Simulation summary

The oxygen vacancy in amorphous titanium-oxygen (33.3 at.% Ti and 66.7 at.% O) (mean over sites) was studied in DFT (r2SCAN) (remark: the same calculation in HSE06 failed its lab check; a learned potential made the glass), where its ε(+2/0) − Ev equals 2.85 eV.
Within DD-RSH-CAM, a cobalt dopant on a lithium site in Li4Ta3NbO12 [R3, no. 146] (site 3a at 0 0 0.75) is found to have an ε(+4/+3) − Ev of 0.62 eV, an Ec − ε(+4/+3) of 5.72 eV, an ε(+1/0) − Ev of 5.59 eV and a donor ionization energy (+1/0) of 0.76 eV.
Hydrogen in an interstitial position in C-type Lu2O3 was studied in r2SCAN with HSE06 band edges, where its ε(+1/-1) − Ev equals 3.24 eV and its Ec − ε(+1/-1) equals 2.11 eV.
Interstitial S in MgZn2S3 [Imm2] was studied in r2SCAN with HSE06 band edges (remark: further charges may be stable), where its ε(+2/0) − Ev equals 0.35 eV, its Ec − ε(+2/0) equals 3.34 eV, its ε(0/-2) − Ev equals 3.39 eV and its Ec − ε(0/-2) equals 0.30 eV.
A nitrogen dopant on a sulfur site in Mg2ZnS3 [Cc, no. 9] (site 4a at 0.38 0.24 0.62) was studied in hybrid DFT (HSE06) (remark: further charges may be stable), where its ε(+3/+1) − Ev equals 0.37 eV, its Ec − ε(+3/+1) equals 3.72 eV, its ε(+1/0) − Ev equals 0.56 eV, its donor ionization energy (+1/0) equals 3.54 eV, its acceptor ionization energy (0/-1) equals 0.96 eV and its Ec − ε(0/-1) equals 3.13 eV.
Within hybrid DFT (HSE06), hydrogen in an interstitial position in stibnite Sb2S3 [Pnma, no. 62] is found to have an ε(+1/-1) − Ev of 1.37 eV and an Ec − ε(+1/-1) of 0.46 eV.
A fluorine dopant on a sulfur site in wurtz-stannite AgCd2GaS4 (site 4b at 0.23 0.67 0.61) was studied in r2SCAN with HSE06 band edges, where its ε(+1/-1) − Ev equals 1.98 eV and its Ec − ε(+1/-1) equals 0.24 eV.
Within r2SCAN with HSE06 band edges, an indium dopant on a hafnium site in HfO2 [Pca21, no. 29] (remark: further charges may be stable) is found to have an acceptor ionization energy (0/-1) of 0.82 eV and an Ec − ε(0/-1) of 5.26 eV.